Simulation summary

Crystal & Symmetry & Case & Method & Mean isomer shift against CaSnO3 or SnO2 [mm/s] \\
\hline
monoclinic Sn4InCu & #15 & 119Sn Mössbauer spectrum & DFT (r2SCAN) & 2.77 \\
hexagonal Sn6Ta6Hf & #191 & 119Sn Mössbauer spectrum & DFT (r2SCAN) & 1.68 \\
tetragonal Sn8Au5Pd & #82 & 119Sn Mössbauer spectrum & DFT (r2SCAN) & 2.69 \\
monoclinic Sn5GaMg6 & #10 & 119Sn Mössbauer spectrum & DFT (r2SCAN) & 2.42 \\
trigonal Sn2MnY6S14 & #143 & 119Sn Mössbauer spectrum & DFT (r2SCAN) & 1.36 \\
LiPrSn & P63mc & 119Sn Mössbauer spectrum & DFT (r2SCAN) & 1.81 \\
monoclinic Sn4SeS5 & #12 & 119Sn Mössbauer spectrum & r²SCAN+rVV10 & 2.44 \\
tetragonal Sn2CuRhLa & #129 & 119Sn Mössbauer spectrum & DFT (r2SCAN) & 1.79 \\
Ba2Au3Sn4Ge & P-4m2 & 119Sn Mössbauer spectrum & DFT (r2SCAN) & 2.11 \\
monoclinic Sn2Ba2Ge & #12 & 119Sn Mössbauer spectrum & DFT (r2SCAN) & 2.21 \\
tetragonal Sn6ScCa & #123 & 119Sn Mössbauer spectrum & DFT (r2SCAN) & 2.53 \\
orthorhombic Sn6Mg6Ba & #71 & 119Sn Mössbauer spectrum & DFT (r2SCAN) & 2.32 \\
LaCoRhSn2 & P4/nmm & 119Sn Mössbauer spectrum & DFT (r2SCAN) & 1.73 \\
tetragonal Sn2AuCuLa & #129 & 119Sn Mössbauer spectrum & DFT (r2SCAN) & 1.86 \\
tetragonal Sn3Ag4Sr2Ge & #115 & 119Sn Mössbauer spectrum & DFT (r2SCAN) & 2.01 \\
SrCaSn6 & R-3m & 119Sn Mössbauer spectrum & DFT (r2SCAN) & 2.52 \\
orthorhombic Sn4Se3S & #31 & 119Sn Mössbauer spectrum & r²SCAN+rVV10 & 3.62 \\
tetragonal Sn4ZnIr3La2 & #115 & 119Sn Mössbauer spectrum & DFT (r2SCAN) & 1.57 \\
orthorhombic Sn6Ag3La2 & #63 & 119Sn Mössbauer spectrum & DFT (r2SCAN) & 2.07 \\